DFT results

[PET-OMat-S (machine-learned potential)] Sc₂RuCo [Fm3̄m]: volume of the conventional unit cell (Z = 4) = 254.2 Å³
[TPSS] Ta₂Nb₄AsP₅ [Cm]: unit-cell volume = 386.5 Å³, number of formula units Z = 2
[r2SCAN+rVV10] CsAlAs₂O₇ [P2₁/c]: unit-cell volume = 632.7 Å³, number of atoms in the cell = 44, volume per atom = 14.38 Å³
[MS-B86bl] TiTaAlN [P6̄m2]: unit cell volume (Z = 2) = 108.2 Å³, volume per atom = 13.53 Å³
[DFT-PBE] CuIn₅Se₈ [P4̄2m]: unit cell volume = 407.1 Å³, number of atoms in the cell = 14, volume per atom = 29.08 Å³
[MEAM (force field)] Ti₂Pd₃ [Cmcm] (remark: doubtful): volume of the unit cell = 306.0 Å³, number of formula units Z = 4, volume per atom = 15.30 Å³
[r2SCAN+D3] graphite (C) [P6₃/mmc]: conventional cell volume = 35.16 Å³, number of atoms in the cell = 4
[r2SCAN+U] KCrSnO₄ [Pm]: conventional cell volume (7 atoms) = 103.5 Å³